DFT results

hexagonal RbHg(NO3)Br2 [#194], (0001) face by HSE06, with the vacuum from r2SCAN+rVV10 → surface ionization energy I from DFT-HSE06 6.77 eV, surface hybrid-functional (HSE06) electron affinity at the most stable facet 2.53 eV